At the r²SCAN level, tetragonal CsInH4 (space group I41/amd) (remark: the crystal is unstable) shows an energy to give off H2 of -0.14 eV per molecule.